{"compound": "AlGaN2", "space_group": "R3m", "method": "TM", "conventional cell volume (hexagonal axes) [Å³]": 131.1, "number of formula units Z": 3}